First-principles data

Q: What does r2SCAN give for Ca$_4$PtAg (P4/mmm, #123)?
A: The unit cell volume (Z = 1) is 181.5 Å³.

Q: What does PBEsol give for BaCd$_2$P$_2$ (P$\bar{3}$m1, #164)?
A: The unit cell volume is 123.4 Å³ and the number of atoms in the cell is 5.

Q: What does LDA give for ZnInAlSe$_4$ (I$\bar{4}$, #82)?
A: The cell volume is 343.2 Å³ and the number of atoms in the cell is 14.

Q: What does r2SCAN give for Cu$_2$InAlSe$_3$S (P1, #1)?
A: The volume of the conventional unit cell is 177.4 Å³ and the number of formula units Z is 1.

Task: estimate the MACE-MPA-0 (machine-learned potential) result for PbGe5 (Cm).
Answer: unit cell volume (Z = 2) 313.5 Å³

Q: What does r2SCAN give for Ba$_2$OsH$_6$ (Fm$\bar{3}$m, #225)?
A: The unit cell volume (36 atoms) is 523.1 Å³.

Task: estimate the r2SCAN+rVV10 result for AgMgAlS3 (Cc).
Answer: volume of the unit cell (24 atoms) 518.6 Å³

Q: What does PBEsol+D3(BJ) give for LiHg$_2$TlTe$_4$ (I$\bar{4}$2m, #121)?
A: The unit-cell volume (16 atoms) is 526.2 Å³.

Task: estimate the r2SCAN result for Y3LiCu2 (P4/mmm).
Answer: volume of the conventional unit cell 134.6 Å³ and number of atoms in the cell 6

Q: What does optPBE-vdW give for C15 LaMg2 (Fd-3m)?
A: The volume of the conventional unit cell (Z = 8) is 677.5 Å³.

Task: estimate the r2SCAN+rVV10 result for RbBi$_2$CuTeSe$_3$ (Cmcm, #63).
Answer: cell volume (32 atoms) 934.7 Å³

Q: What does r2SCAN give for YInO3 (Pnma)?
A: The unit-cell volume is 258.6 Å³ and the number of formula units Z is 4.

Task: estimate the r2SCAN result for MgZn$_3$Se$_4$ (P$\bar{4}$3m, #215).
Answer: cell volume 188.6 Å³, number of formula units Z 1 and volume per atom 23.58 Å³

Q: What does PBEsol give for NbMo$_2$GeSi$_5$ (Cm, #8)?
A: The volume of the unit cell is 250.9 Å³ and the number of formula units Z is 2.

Task: estimate the SevenNet-l3i5 (machine-learned potential) result for BiGaO$_2$Te (I4mm, #107).
Answer: unit cell volume (10 atoms) 179.8 Å³ and volume per atom 17.98 Å³

Task: estimate the r2SCAN result for SrPd2AuZn2 (Cmmm).
Answer: unit cell volume 224.5 Å³ and number of formula units Z 2